Calculated properties

Formula; Symmetry; Method; Result
tetragonal SnK2Br6; P4/mnc, #128; PBE; "unit cell volume 639.2 Å³; number of formula units Z 2"
hexagonal-diamond Ge; -; PET-MAD-S 1.6 (machine-learned potential); "volume of the conventional unit cell 92.12 Å³; number of atoms in the cell 4; volume per atom 23.03 Å³"